{"compound": "monoclinic ordered AgTe0.5Se0.5", "space_group": "Cm", "system": "p-type carriers", "method": "r2SCAN + SOC", "remark": "The undoped crystal's own electrons and holes change the coefficient by 10 μV/K or more up to 10²¹ per cm³ at 300 K, up to 10²¹ at 600 K and up to 10²¹ at 900 K, and the second set's often at heavier doping and lower temperature too. Those values, of which some even have their sign reversed, hang on the overlap, and on giving electrons and holes the same relaxation time. r2SCAN can close a real gap. HSE06 gives these bands no gap", "300 K Seebeck coefficient when doped to 1e+18 carriers per cubic centimeter [uV/K]": -10, "300 K Seebeck coefficient when doped to 1e+19 carriers per cubic centimeter [uV/K]": -10, "300 K Seebeck coefficient when doped to 1e+20 carriers per cubic centimeter [uV/K]": -10, "300 K Seebeck coefficient when doped to 1e+21 carriers per cubic centimeter [uV/K]": -8}
{"compound": "orthorhombic MgHg2Te3", "space_group": "Cmc21", "system": "conduction-band electrons", "method": "r2SCAN + SOC", "remark": "The undoped crystal's own electrons and holes change the coefficient by 10 μV/K or more up to 10¹⁸ per cm³ at 900 K, and the second set's often at heavier doping and lower temperature too. Those values hang on the gap, and on giving electrons and holes the same relaxation time. r2SCAN usually makes a gap too narrow. HSE06 gives these bands a gap of 0.83 eV", "300 K Seebeck coefficient when doped to 1e+18 carriers per cubic centimeter [uV/K]": -170, "300 K Seebeck coefficient when doped to 1e+19 carriers per cubic centimeter [uV/K]": -56}